SnFr2I6 (space group Fm-3m) / r²SCAN+rVV10 shifted to the HSE06 gap / direct absorption at 589 nm: 6.8 per μm / efficiency of an ideal solar cell 0.5 μm thick by direct absorption: 18.4 %
PuNaCl6 (space group Fm-3m) / r²SCAN+rVV10 shifted to the HSE06 gap / direct absorption at 589 nm: 1.2 per μm / efficiency of an ideal solar cell 0.5 μm thick by direct absorption: 19.8 %
GaCuIrNb (space group F-43m) / r²SCAN shifted to the HSE06 gap / direct absorption at 589 nm: 44 per μm / efficiency of an ideal solar cell 0.5 μm thick by direct absorption: 11.1 %
ZnSc2Se4 (space group Fd-3m) / r²SCAN shifted to the HSE06 gap / direct absorption at 589 nm: 0.92 per μm / efficiency of an ideal solar cell 0.5 μm thick by direct absorption: 16.9 %
InBiFr2I6 (space group Fm-3m) / r²SCAN+rVV10 shifted to the HSE06 gap / direct absorption at 589 nm: 47 per μm / efficiency of an ideal solar cell 0.5 μm thick by direct absorption: 11.2 %
Sn3As4 (space group P-43m) / r²SCAN+rVV10 shifted to the HSE06 gap / direct absorption at 589 nm: 27 per μm / efficiency of an ideal solar cell 0.5 μm thick by direct absorption: 28.9 %
UTlBr4 (space group C2/c) / r²SCAN+U shifted to the HSE06 gap / direct absorption at 589 nm: 1.3 per μm
ReFr2I6 (space group Fm-3m) / r²SCAN+rVV10 shifted to the HSE06 gap / direct absorption at 589 nm: 0.00 per μm / efficiency of an ideal solar cell 0.5 μm thick by direct absorption: 13.7 %
AmLiCs2I6 (space group Fm-3m) / r²SCAN+rVV10 shifted to the HSE06 gap / direct absorption at 589 nm: 9.7 per μm / efficiency of an ideal solar cell 0.5 μm thick by direct absorption: 26.2 %
Sr3AsCl3 (space group Pm-3m) / r²SCAN+rVV10 shifted to the HSE06 gap / direct absorption at 589 nm: 0.00 per μm / efficiency of an ideal solar cell 0.5 μm thick by direct absorption: 13.9 %
CsRb2Bi (space group Fm-3m) / r²SCAN+rVV10 shifted to the HSE06 gap / direct absorption at 589 nm: 20 per μm / efficiency of an ideal solar cell 0.5 μm thick by direct absorption: 26.0 %
Mo4InSe8 (space group F-43m) / r²SCAN shifted to the HSE06 gap / direct absorption at 589 nm: 9.6 per μm / efficiency of an ideal solar cell 0.5 μm thick by direct absorption: 22.1 %